Computed values

We ran r²SCAN on orthorhombic W9N (Amm2) and found that its unit cell volume is 295.8 Å³ and its number of formula units Z is 2.
We ran r²SCAN on hexagonal Mo2Co3Al (P63/mmc) and found that its unit cell volume is 146.8 Å³ and its number of formula units Z is 2.
When Zr3TiBi2P2 (P3m1) is calculated with r²SCAN+SOC, the cell volume V is 169.4 Å³ and the number of formula units Z is 1.
When orthorhombic TiAgCoCu (Pmmm) is calculated with GGA-PBEsol, the unit cell volume is 53.01 Å³ and the number of formula units Z is 1.
When SrB4O7 (Pmn21) is calculated with revPBE, the unit-cell volume is 211.7 Å³ and the number of atoms in the cell is 24.
When tetragonal strontium magnesium fluoride (SrMgF4) (P4/mmm) is calculated with PET-MAD-S 1.6 (machine-learned potential), the volume of the unit cell is 77.82 Å³ and the number of atoms in the cell is 6.
We ran optB88-vdW on hexagonal MoSSe (P63mc) and found that its unit-cell volume is 119.4 Å³, its number of atoms in the cell is 6 and its volume per atom is 19.90 Å³.
We ran MACE-MPA-0 (machine-learned potential) on RbKAuAs (P21/m) and found that its cell volume is 258.9 Å³, its number of formula units Z is 2 and its volume per atom is 32.36 Å³.